Computed values

Q: What does r2SCAN+rVV10 give for SrZnBiSb in No. 139?
A: The K0 is 42 GPa.

Q: What does r2SCAN+rVV10 give for C17H19MnO2 in No. 2?
A: The n-type DOS effective mass is 10 m0, the effective density of states in the conduction band at 300 K is 8.1e+20 cm^-3, the energy offset of the second conduction band from the first is 0.00 eV, the valence-band density-of-states effective mass is 22 m0, the Nv at 300 K is 2.6e+21 cm^-3 and the energy separation between the two highest valence bands is 0.00 eV.

Task: estimate the r2SCAN+rVV10 result for NaCuCl4 in No. 14.
Answer: effective mass of electrons 2.60 m0

Q: What does r2SCAN give for Sc2Ru3Si in No. 194?
A: The bare intraband plasma frequency ħω_p is 3.15 eV, the energy of the lowest-lying plasmon is 18.37 eV, the solar-weighted absorptance of an optically thick sample is 37 %, the visible light transmittance of a 10 nm film is 16 %, the hyperbolic spectral bandwidth Δ(ħω) is 0.00 eV and the mean imaginary part of the interband dielectric function from 800 to 2500 nm is 55.

Task: estimate the r2SCAN+rVV10 result for Cu3GaTe4 in No. 31.
Answer: electronic density of states N(EF) with SO coupling 0.51 per eV per atom

Task: estimate the HSE06 + spin-orbit coupling result for free carriers (electrons) in InO(OH) in No. 31.
Answer: S at carrier concentration 1e+18 cm⁻³ and T = 900 K -472 uV/K, S at carrier concentration 1e+19 cm⁻³ and T = 900 K -278 uV/K and S at carrier concentration 1e+20 cm⁻³ and T = 900 K -110 uV/K

Task: estimate the r2SCAN result for CrNi2B4 in No. 71.
Answer: interband contribution to ε2 at 3 eV 13 and interband contribution to ε2 at 5 eV 8.6

Task: estimate the r2SCAN with HSE06 band edges result for interstitial Ga in GaN (in the growth regime where the defect forms most readily) (remark: further charges may be stable).
Answer: charge-state +2 formation energy (EF at the VB maximum) 3.10 eV and charge-state +1 formation energy (EF at the VB maximum) 5.40 eV

Q: What does r2SCAN give for the (11-20) surface of Zr3Pd2PtIn3 in No. 189 (top layer In, then 2 Zr)?
A: The vacuum work function is 3.95 eV.

Task: estimate the r2SCAN result for SnNbSe2 in P-6m2.
Answer: L* (CIELAB colour) 70, CIELAB a* 4, CIELAB b* -2 and C*ab 5

Task: estimate the r2SCAN+U result for K2UBr5 in No. 62.
Answer: energy above the convex hull 0.0 meV/atom and density 4.51 g/cc

Q: What does rVV10 give for C6H22Br4N2Sn in No. 2?
A: The V/N is 11.4 Å^3/atom.

Q: What does r2SCAN give for LaIn5 in Immm?
A: The K0 is 51 GPa.

Task: estimate the r2SCAN result for ZrPd2Cu in I4/mmm (-1.5% biaxial strain in the (110) plane).
Answer: (110) out-of-plane strain 1.217 %

Q: What does PBEsol give for ZrTa2TiSi2 in No. 8?
A: The lowest zone-center optical phonon frequency (negative if imaginary) is 113.3 cm⁻¹, the electron-phonon coupling constant λ is 0.366 and the electron MFP at 300 K is 5.102 nm.

Q: What does r2SCAN, Reuss's bound at 300 K give for WNi6Al in No. 123?
A: The bulk modulus (Reuss bound) at 300 K calculated with r²SCAN is 217.3 GPa.

Task: estimate the HSE06 + spin-orbit coupling result for holes in NbPtGa in F-43m.
Answer: S at carrier concentration 1e+18 cm⁻³ and T = 900 K 564 uV/K, S at carrier concentration 1e+19 cm⁻³ and T = 900 K 481 uV/K, S at carrier concentration 1e+20 cm⁻³ and T = 900 K 295 uV/K and S at carrier concentration 1e+21 cm⁻³ and T = 900 K 136 uV/K

Task: estimate the r2SCAN result for La2MgPt3Zn4 in No. 115.
Answer: computed E_gap 0.00 eV

Q: What does r2SCAN give for Ti4SnPN2 in No. 187?
A: The electronic density of states N(EF) with SO coupling is 0.52 per eV per atom.

Q: What does HSE03 give for the (001) surface of Y2LuScO6 in No. 14 (film thickness 8.6 Å)?
A: The computed E_gap is 4.06 eV.

Task: estimate the r2SCAN+rVV10 with HSE06 band edges result for a P3121 Se (10-10)/Immm RbO (013) heterostructure, coincidence cell 2.
Answer: valence band offset of Se with respect to RbO -0.449 eV and conduction band offset of Se with respect to RbO -2.37 eV

Q: What does HSE06 give for AuPS4 in P-1?
A: The computed E_gap is 1.87 eV.

Task: estimate the r2SCAN result for TiPd2Zn in No. 59.
Answer: hyperbolic spectral bandwidth Δ(ħω) 0.00 eV and mean imaginary part of the interband dielectric function from 800 to 2500 nm 34

Q: What does HSE06 give for WGaS4 in No. 12 (remark: doubtful: differences from other cells or methods may come from unequal k-meshes, smearings or other settings)?
A: The maximum zone-centre vibrational frequency of the computational cell is 473.7 cm⁻¹.